Calculated properties

| Crystal | Space group | Method | Remark | Net moment [μB/formula unit] |
|---|---|---|---|---|
| Sr3U4N9 | R3 | r2SCAN | - | 1.00 |
| Ac4Ti3O12 | I4/mmm | r2SCAN | - | 0.00 |
| Co4Al3Ge | P4/mmm | LDA | - | 0.08 |
| Co5NiAl2 | Amm2 | N12 | another spin order may be lower | 5.96 |